Crystal, Symmetry, Theory, Result
Ti₂MnFe, P4/mmm, r2SCAN, EFG asymmetry parameter η at the Fe site 0.00
TaIr₃Ga₂, P4/mmm, r2SCAN, EFG asymmetry parameter η at the Ta site 0.00; main component Vzz of the EFG tensor at Ga -1.12 ×10²¹ V/m²; EFG asymmetry parameter η at the Ga site 0.00
Ca₂La₃, R3̄m, r2SCAN, EFG asymmetry parameter η at the Ca site 0.00
BaPd₄Bi₁₂, Im3̄, r2SCAN+rVV10, EFG asymmetry parameter η at the Bi site 0.82; Bi quadrupolar coupling constant CQ (absolute value) 125 MHz; highest ν_NQR(Bi) 19.6 MHz
Hf₂Au₃, I4/mmm, r2SCAN, EFG asymmetry parameter η at the Hf site 0.00
LiMnTeO₆, P312, r2SCAN, EFG asymmetry parameter η at the Te site 0.00; main component Vzz of the EFG tensor at O 7.62 ×10²¹ V/m²; EFG asymmetry parameter η at the O site 0.73; O quadrupolar coupling constant CQ (absolute value) 4.72 MHz; highest ν_NQR(O) 1.31 MHz
Ni2FeS4, Fd-3m, r2SCAN, EFG asymmetry parameter η at the S site 0.00; S quadrupolar coupling constant CQ (absolute value) 1.29 MHz; highest ν_NQR(S) 0.645 MHz